Calculated properties

HgIn2IBr (C2/m); r²SCAN+rVV10; unit cell volume (20 atoms): 694.4 Å³